1. orthorhombic BaSO4 (Pnma, no. 62): r2SCAN volume of the unit cell (24 atoms) 348.5 Å³
2. pyrite-type PtN2: PBEsol volume of the unit cell 110.5 Å³, number of atoms in the cell 12
3. 2H-CuGaO2 (P63/mmc): AM05 volume of the unit cell (Z = 2) 88.63 Å³
4. wurtzite BP: GFN1-xTB (tight binding) volume of the unit cell (Z = 2) 47.93 Å³
5. Mg3PN (Pm-3m): r2SCAN volume of the unit cell 71.25 Å³, number of atoms in the cell 5
6. monoclinic C10H12N2O5 (P2_1, no. 4): r2SCAN+rVV10 volume of the unit cell 466.3 Å³, number of atoms in the cell 58
7. W2Ti2SeSTe6 (Pm): rev-vdW-DF2 volume of the unit cell 298.0 Å³, number of formula units Z 1
8. orthorhombic Tl2CrFCl3 (Immm, no. 71): r2SCAN volume of the unit cell 344.9 Å³, number of atoms in the cell 14
9. hexagonal MoSbBr (P-6m2, no. 187): LDA volume of the unit cell 128.5 Å³, number of formula units Z 2
10. ZrTaC2 (P-3m1): vdW-DF-cx volume of the unit cell (Z = 3) 142.6 Å³
11. monoclinic AlGaS2Te (Cc, no. 9): HSE06 volume of the unit cell 519.0 Å³, number of atoms in the cell 20, volume per atom 25.95 Å³
12. orthorhombic Ga2O(CN2)2 (Cmc2_1, no. 36): r2SCAN+rVV10 volume of the unit cell 583.6 Å³, number of atoms in the cell 36
13. LaNbO4 (I41/amd): r2SCAN volume of the unit cell (24 atoms) 396.2 Å³, volume per atom 16.51 Å³
14. rhombohedral ordered BaHg3Zr0.5Ti3.5O12 (R3, no. 146): r2SCANh volume of the unit cell (hexagonal axes, 120 atoms) 1445 Å³
15. orthorhombic GaBNAs (Pmm2, no. 25): LDA volume of the unit cell (4 atoms) 52.97 Å³
16. tetragonal BaSrCaFeO6 (P4_2/mmc, no. 131): r2SCAN volume of the unit cell 269.4 Å³, number of formula units Z 2
17. CuAu-type CuInS2: HSE06 volume of the unit cell (Z = 1) 86.11 Å³
18. cubic BaAu (Pm-3m, no. 221): BEEF-vdW volume of the unit cell 66.86 Å³, number of atoms in the cell 2, volume per atom 33.43 Å³
19. monoclinic In4TeSe2S (Pm, no. 6): HSE06+D3(BJ) volume of the unit cell 232.4 Å³, number of formula units Z 1
20. orthorhombic Cr3Rh2O12 (Pbcn, no. 60): r2SCAN+U volume of the unit cell 818.7 Å³, number of formula units Z 4
21. orthorhombic SbF3 (Cmcm, no. 63): PET-OMat-S+D3(BJ) (machine-learned potential) volume of the unit cell 228.7 Å³, number of formula units Z 4
22. tetragonal CaYPdCu (P4/nmm, no. 129): r2SCAN volume of the unit cell (8 atoms) 173.8 Å³
23. trigonal WMoN2 (P3m1, no. 156): vdW-DF-cx volume of the unit cell 46.36 Å³, number of formula units Z 1, volume per atom 11.59 Å³
24. BeInF3 (Pbca): r2SCAN+rVV10 volume of the unit cell 586.8 Å³, number of atoms in the cell 40, volume per atom 14.67 Å³
25. Ag2Ga2Se3S (Fmm2): PBEsol volume of the unit cell (32 atoms) 642.7 Å³
26. In8As7Sb (R3): r2SCAN volume of the unit cell (hexagonal axes) 1287 Å³, number of atoms in the cell 48
27. orthorhombic Pb3SnS4 (Cmmm, no. 65): SevenNet-0 (machine-learned potential) volume of the unit cell (16 atoms) 425.5 Å³
28. monoclinic Pd4InGa5 (Cm, no. 8): PET-OMat-S (machine-learned potential) volume of the unit cell 352.5 Å³, number of formula units Z 2
29. chalcopyrite CuAlS2 (I-42d): LDA volume of the unit cell 282.2 Å³, number of formula units Z 4
30. tetragonal TiIr2Ga (I4/mmm, no. 139): r2SCAN+SOC volume of the unit cell 114.5 Å³, number of atoms in the cell 8
31. tetragonal MgBeGe2P4 (I-4, no. 82): SG4 volume of the unit cell 309.4 Å³, number of atoms in the cell 16, volume per atom 19.34 Å³
32. rhombohedral Zn2WGeO6 (R3, no. 146): PET-OMAD-S (machine-learned potential) volume of the unit cell (hexagonal axes, Z = 3) 355.8 Å³